## TaNi2Ir in Cmcm
r²SCAN results
number of electrons in occupied 5d states per Ta atom: 4.0
occupied Ta 5d band center relative to the Fermi level: -3.64 eV
number of electrons in occupied 3d states per Ni atom: 8.8
occupied Ni 3d band center relative to the Fermi level: -2.25 eV
number of electrons in occupied 5d states per Ir atom: 8.0
occupied Ir 5d band center relative to the Fermi level: -3.69 eV

## Sr2Pb2EuCu3O8 in P4/mmm
r²SCAN results
remark: has imaginary modes; may be too low, without LO-TO splitting
frequency of the highest phonon mode: 620 cm-1

## RbZnO in Immm
r²SCAN+rVV10 results
a-axis hole effective mass: 0.41 m0
effective hole mass parallel to b: 2.0 m0

## PdHf8Ge4Te8 in P3m1
r²SCAN results
density: 8.58 g/cc
ΔE vs. competing phases: 75 meV atom⁻¹
E_coh per atom: 5.04 eV atom⁻¹
Fermi-level density of states: 0.27 per eV per atom

## Bi11Co2O20 in P1
r²SCAN+U results
elastic constant C45: -8.5 GPa
elastic constant C46: -0.8 GPa
elastic constant C56: 1.4 GPa

## C15H14ClN3O5 in P-1
r²SCAN+rVV10 results
heat of formation: -0.2 eV atom⁻¹

## ordered Bi2Te1.5Se1.5 in Cm, electrons
r²SCAN+SOC results
remark: The undoped crystal's own electrons and holes change the coefficient by 10 μV/K or more up to 10¹⁸ per cm³ at 300 K, up to 10¹⁹ at 600 K and up to 10²⁰ at 900 K, and the second set's often at heavier doping and lower temperature too. Those values hang on the gap, and on giving electrons and holes the same relaxation time. r2SCAN usually makes a gap too narrow. HSE06 gives these bands a gap of 0.21 eV
S (600 K, doping 1e+18 cm⁻³): -33 uV/K
S (600 K, doping 1e+19 cm⁻³): -151 uV/K
S (600 K, doping 1e+20 cm⁻³): -101 uV/K

## BaY2PdO5 in P4/mbm
r²SCAN results
Fröhlich coupling constant α for holes: 4.39
hole-polaron binding energy Eb: 243 meV
average ħω_LO: 52 meV

## CdO in Fm-3m, -2.4% uniaxial strain along [001], other dimensions held
r²SCAN results
frequency of the lowest Γ-point optical mode (negative values denote imaginary frequencies): 260.2 cm-1

## Mo2TeSe3 in P-6m2, at 300 K
r²SCAN+rVV10 results
Λ_median of heat-carrying phonons: 110 nm
median group velocity of heat-carrying phonons: 2.7 km/s
thermal-conductivity-weighted median phonon lifetime: 30 ps

## GeAs4Se7 in P-3m1, holes
HSE06+SOC results
S (900 K, doping 1e+18 cm⁻³): -30 uV/K
S (900 K, doping 1e+19 cm⁻³): 420 uV/K
S (900 K, doping 1e+20 cm⁻³): 308 uV/K
S (900 K, doping 1e+21 cm⁻³): 126 uV/K

## YbCo2Si2 in I4/mmm
r²SCAN results
shear modulus G: 103 GPa
E: 249 GPa
negative ratio of transverse to axial strain: 0.21
density: 8.08 g/cc
inverse volume compressibility: 141 GPa
A^U: 0.12